First-principles data

With SCAN+rVV10, we obtain for the (001) surface of Ta2MoO6 in P42/mnm (4.3 Å film) a work function of 3.5 eV.

With PBEsol+SOC, we obtain for a (001) film of Sc3Se (about 8 Å thick, with In for the outermost Sc) a work function of 3.9 eV.

With DFT-HSE06, we obtain for the (110) surface of Sr2In3Bi2 in C2/m (9.5-Å-thick slab) a work function of 3.2 eV.

With DFT-r2SCAN, we obtain for the (20-1) surface of monoclinic BaIrO3 in C2/m (top layer O (out of BaO3), then Ba, O (out of BaO) and IrO2) a work function of 4.0 eV.

Calculations on the (110) surface of YSc4 in I4/mmm (9.3-Å-thick slab) with r²SCAN+SOC yield a work function of 2.8 eV.

Calculations on the (100) surface of ordered SrSn0.5Ge0.5 in P21/m (top layer Ge, then Sr) with DFT-r2SCAN yield a work function of 3.2 eV.

Calculations on the (100) surface of Ga2Sn2Bi in I4/mmm (7.7-Å-thick slab) with DFT-PBEsol yield a work function of 4.1 eV.

With DFT-r2SCAN, we obtain for the (101) surface of EuIrSi3 in I4mm (top layer Si, then Si and Ir) a work function of 4.8 eV.

Calculations on the (10-11) surface of Ir3Cu2 in R-3m (9.2-Å-thick slab) with DFT-PBEsol yield a work function of 5.2 eV.

Calculations on the (100) surface of Hf in Fm-3m with DFT-r2SCAN yield a work function of 4.1 eV. Experiment gives Hf (P63/mmc) a work function of 3.9 eV (commercially pure, 0.2-3% Zr).

With DFT-r2SCAN, we obtain for the (100) surface of Au2HfAl in Fm-3m (top layer HfAl, then 2 Au) a work function of 3.9 eV.

With vdW-DF2, we obtain for the (100) surface of Ni2Cu13 in P-1 (8.1 Å film) a work function of 4.7 eV.